DFT results

With r2SCANh, we obtain for ordered AlAs0.5P0.5 (P-4m2, No. 115) (4 + 4 superlattice) a calculated band gap Eg of 2.2 eV.